Simulation summary

Calculations on C2H8FN4O4P in Cc with rVV10 (remark: doubtful) yield a directionally averaged hole effective mass (harmonic mean) of 9.148 m_0.
With r2SCAN meta-GGA, we obtain for SrSnSe2 in R-3m a directionally averaged hole effective mass (harmonic mean) of 0.337 m_0.
With r2SCAN meta-GGA, we obtain for K2NaSbO4 in I-4 (remark: doubtful) a directionally averaged hole effective mass (harmonic mean) of 7.734 m_0.
With EV93, we obtain for RbVCl6 in F-43m (remark: doubtful) a directionally averaged hole effective mass (harmonic mean) of 2.459 m_0.